{"compound": "C20H8O6", "space_group": "No. 109", "method": "r2SCAN+rVV10", "volume of the unit cell (Z = 4) [Å³]": 1421}
{"compound": "Zr2RuGe2", "space_group": "P4/mbm", "method": "r²SCAN", "volume of the unit cell [Å³]": 174.7, "number of atoms in the cell": 10}
{"compound": "LiAuSb", "space_group": "P-43m", "method": "PBEsol", "volume of the unit cell (Z = 4) [Å³]": 260.3}
{"compound": "In4SbAs3", "space_group": "P3m1", "method": "TPSS", "volume of the unit cell (8 atoms) [Å³]": 247.2}
{"compound": "La4MgMo2O12", "space_group": "No. 148", "method": "r2SCAN+U", "volume of the unit cell (hexagonal axes) [Å³]": 718.8, "number of atoms in the cell": 57}
{"compound": "NbMnPd6", "space_group": "No. 123", "method": "r²SCAN", "volume of the unit cell (8 atoms) [Å³]": 121.3}
{"compound": "Ge3Si", "space_group": "No. 156", "method": "PET-OMAD-S (machine-learned potential)", "volume of the unit cell [Å³]": 176.0, "number of formula units Z": 2}
{"compound": "Ba6Zn2AgIn3", "space_group": "Immm", "method": "PET-OMat-S (machine-learned potential)", "volume of the unit cell [Å³]": 889.7, "number of formula units Z": 2}
{"compound": "K2AuBi", "space_group": "No. 63", "method": "PBE", "volume of the unit cell [Å³]": 590.5, "number of formula units Z": 4, "volume per atom [Å³]": 36.90}
{"compound": "AsNbO4", "space_group": "No. 31", "method": "PBE", "volume of the unit cell [Å³]": 205.7, "number of formula units Z": 2}
{"compound": "LiBaAs", "space_group": "No. 194", "method": "PET-OMAD-S (machine-learned potential)", "volume of the unit cell (Z = 2) [Å³]": 158.8}
{"compound": "Cd3Hg3S3TeSe2", "space_group": "No. 157", "method": "r²SCAN", "volume of the unit cell (Z = 1) [Å³]": 340.0}